First-principles data

Ti4Cr3LaO12 in Im-3 | r²SCAN+U | distance to the convex hull: 29 meV atom⁻¹ | density of states at the Fermi level: 0.15 per eV per atom | Sommerfeld constant without mass enhancement: 7.2 mJ/(mol K²) | ρ: 5.25 g/cm3
Mo2WTi3B4 in Amm2 | r2SCAN | distance to the convex hull: 37 meV atom⁻¹ | cohesive energy: 6.50 eV/atom | density of states at the Fermi level: 0.34 per eV per atom | Sommerfeld constant without mass enhancement: 8.0 mJ/(mol K²) | ρ: 8.27 g/cm3 | SOC-corrected formation energy: -0.685 eV/atom
Ir4SrP3 in P4/mmm | r2SCAN | distance to the convex hull: 60 meV atom⁻¹ | cohesive energy: 5.82 eV/atom | density of states at the Fermi level: 0.32 per eV per atom | Sommerfeld constant without mass enhancement: 6.08 mJ/(mol K²) | ρ: 11.65 g/cm3 | SOC-corrected formation energy: -0.740 eV/atom
In5Sr in P6/mmm | r2SCAN | distance to the convex hull: 42 meV atom⁻¹ | cohesive energy: 2.60 eV/atom | density of states at the Fermi level: 0.47 per eV per atom | Sommerfeld constant without mass enhancement: 6.60 mJ/(mol K²) | ρ: 6.59 g/cm3